Computed values

| Crystal | Space group | Functional | Result |
|---|---|---|---|
| hexagonal C3 Ca3 Se1 | P-6m2 | r2SCAN meta-GGA | volume of the unit cell 133.7 Å³; number of formula units Z 1 |
| orthorhombic Cd1 Mg2 Te4 Zn1 | Pmm2 | DFT (PBEsol) | volume of the unit cell 255.9 Å³; number of atoms in the cell 8 |
| orthorhombic Cu2 Ge1 S2 Se1 | Imm2 | r2SCAN meta-GGA | volume of the unit cell (Z = 2) 232.1 Å³ |
| rhombohedral Li3 Na1 O12 Ta4 | R32 | r2SCAN meta-GGA | volume of the unit cell (hexagonal axes) 655.1 Å³; number of atoms in the cell 60 |
| cubic Ho1 Ni1 Sb1 | F-43m | BEEF-vdW | volume of the unit cell (Z = 4) 257.6 Å³ |
| triclinic Ag1 In1 Mg1 S1 Se2 | P1 | HSE06 hybrid DFT | volume of the unit cell (6 atoms) 158.0 Å³ |
| orthorhombic Ag1 Cs2 F6 Ni1 | Cmmm | r2SCAN+U | volume of the unit cell (20 atoms) 325.6 Å³ |
| cubic lead titanium oxide | - | r2SCAN meta-GGA | volume of the unit cell (Z = 1) 60.93 Å³ |
| hexagonal Bi2 Fe1 Y6 | P-62m | vdW-DF2 | volume of the unit cell 268.2 Å³; number of atoms in the cell 9 |
| monoclinic Ge1 N8 Si4 Zr1 | Pm | PET-MAD-S 1.6+D3(BJ) (machine-learned potential) | volume of the unit cell 163.6 Å³; number of atoms in the cell 14; volume per atom 11.69 Å³ |
| Ta4CSb2P | P-3m1 | HSE06 hybrid DFT | volume of the unit cell (Z = 1) 136.6 Å³ |
| Sc8Te7S5 | C2 | DFT (PBEsol) | volume of the unit cell 1003 Å³; number of formula units Z 2; volume per atom 25.07 Å³ |
| trigonal Br6 Mg1 Mn1 | P312 | AM05 | volume of the unit cell 199.4 Å³; number of atoms in the cell 8; volume per atom 24.92 Å³ |
| PbCu16Cd8Si8Te7S24 | Cm | r2SCANh | volume of the unit cell 2707 Å³; number of atoms in the cell 128; volume per atom 21.15 Å³ |
| cubic K1 O3 Ru1 | Pm-3m | r2SCAN meta-GGA | volume of the unit cell (Z = 1) 58.13 Å³; volume per atom 11.63 Å³ |
| monoclinic Cu1 Pd6 | C2/m | DFT (PBEsol) | volume of the unit cell (Z = 2) 198.1 Å³ |
| rhombohedral Gd2 Se1 Te1 | R-3m | SevenNet-l3i5 (machine-learned potential) | volume of the unit cell (hexagonal axes) 331.7 Å³; number of atoms in the cell 12 |
| SrCaO2 | R-3m | DFT (PBE) | volume of the unit cell (hexagonal axes) 190.4 Å³; number of formula units Z 3 |
| orthorhombic Co1 Ti3 | Immm | DFT (PBEsol) | volume of the unit cell (Z = 2) 114.8 Å³ |
| monoclinic Fe4 Ta4 Ti1 V3 | P2/m | HSE06 hybrid DFT | volume of the unit cell 165.2 Å³; number of atoms in the cell 12 |
| chalcopyrite InAlAs2 | - | r2SCANh | volume of the unit cell 404.0 Å³; number of atoms in the cell 16; volume per atom 25.25 Å³ |
| Zr2InAl | Cmmm | MACE-MPA-0 (machine-learned potential) | volume of the unit cell 166.2 Å³; number of atoms in the cell 8; volume per atom 20.78 Å³ |
| trigonal Ga2 Pt1 Zn1 | P-3m1 | DFT (PBE) | volume of the unit cell 72.70 Å³; number of atoms in the cell 4 |
| monoclinic Ga4 Na1 P3 Si1 | Cm | r2SCAN meta-GGA | volume of the unit cell 724.7 Å³; number of atoms in the cell 36 |